Task: estimate the r2SCAN with independent particles and HSE06's gap, at 589 nm result for La7Nb3W4O30 (space group P-1).
Answer: double refraction at 589 nm (if that is longer than the direct-gap wavelength) 0.149 and n at 589 nm (for ħω < direct Eg) 2.21

Q: What does r2SCAN with independent particles and HSE06's gap, at 589 nm give for Hf₂Y₂O₅Se₂ (space group I4/mmm)?
A: The double refraction at 589 nm (if that is longer than the direct-gap wavelength) is 0.015 and the n at 589 nm (for ħω < direct Eg) is 2.38.